Within r2SCAN, Au2Zn3 (space group Fdd2) is found to have an energy above hull of 36 meV/atom, a cohesive energy of 2.43 eV/atom, a states at Fermi level of 0.22 per eV per atom, an unenhanced Sommerfeld coefficient of 2.60 mJ/(mol K²), a density of 12.74 g/cm³ and a formation energy with spin-orbit coupling of -0.184 eV/atom.
LaFe4Al8 (space group I4/mmm) was studied in r2SCAN, where its vibrational entropy (50 K) equals 13 J/(mol K), its vibrational entropy (100 K) equals 72 J/(mol K), its vibrational entropy (200 K) equals 212 J/(mol K), its vibrational entropy (298 K) equals 321 J/(mol K), its vibrational entropy (600 K) equals 534 J/(mol K) and its vibrational entropy (1000 K) equals 697 J/(mol K).
Within r2SCAN, orthorhombic CaNiAu (space group Imma, #74) is found to have an energy above hull of 132 meV/atom, a cohesive energy of 3.82 eV/atom, a states at Fermi level of 0.39 per eV per atom, an unenhanced Sommerfeld coefficient of 2.76 mJ/(mol K²), a density of 9.13 g/cm³ and a formation energy with spin-orbit coupling of -0.458 eV/atom.
Within PBEsol+DMFT, Ta2PdSb3 (space group P-4m2) is found to have an electronic heat capacity coefficient γ of 9.090 mJ/(mol K²).
A (101) slab of tetragonal Ru2CoAl2 (space group I4/mmm, #139) (t_film = 9.0 Å) was studied in PBEsol+DMFT, where its electronic heat capacity coefficient γ equals 71.35 mJ/(mol K²).
monoclinic NaMg(SO4)F (space group C2/c, #15) was studied in r2SCAN, where its isochoric heat capacity (50 K) equals 23.2 J/(mol K), its isochoric heat capacity (100 K) equals 62.4 J/(mol K), its isochoric heat capacity (200 K) equals 110.4 J/(mol K), its isochoric heat capacity (298 K) equals 137.6 J/(mol K), its isochoric heat capacity (600 K) equals 175.2 J/(mol K) and its isochoric heat capacity (1000 K) equals 189.6 J/(mol K).
Within PET-OMat, harmonic, on a structure that the potential relaxed and DFT didn't, monoclinic BaNi2Cl6 (space group P21/c, #14) is found to have a ratio of the lowest phonon gap's upper edge to its lower (1 if there is no gap) by a learned potential of 1, a zero-point energy by a learned potential of 28.7 meV per atom and a vibrational entropy at 298 K by a learned potential of 322.2 J/(mol K).
Within PET-MAD, harmonic, at constant volume, on a structure that the potential relaxed and DFT didn't, monoclinic In3WN5 (space group P21, #4) is found to have a harmonic heat capacity at 298 K by a learned potential of 170.1 J/(mol K).